Computed values

ZrIrGe (P-6m2)
functional: PBEsol
unit cell volume (3 atoms): 49.22 Å³

stannite-type Cu2HgGeTe4
functional: r2SCAN
conventional cell volume: 458.8 Å³
number of formula units Z: 2

Ac2TcO5 (I4/m)
functional: r2SCAN
volume of the unit cell (32 atoms): 517.8 Å³

ZnIn2Ga2 (P4/mbm)
functional: r2SCAN
conventional cell volume (10 atoms): 213.6 Å³
volume per atom: 21.36 Å³